Simulation summary

Calculations on Al1 Pt2 Ti1 (Pmmn) with r²SCAN yield an absorption cross section per particle volume (C_abs/V) for a small sphere immersed in water, 400 to 700 nm of 13 μm²/μm³ and an absorption cross section per particle volume (C_abs/V) for a small sphere immersed in water, 700 to 1350 nm of 4.7 μm²/μm³.

With r²SCAN, we obtain for Au4 Ga1 Mg1 Zn2 (R3̄m) an absorption cross section per particle volume (C_abs/V) for a small sphere immersed in water, 400 to 700 nm of 9.4 μm²/μm³ and an absorption cross section per particle volume (C_abs/V) for a small sphere immersed in water, 700 to 1350 nm of 2.5 μm²/μm³.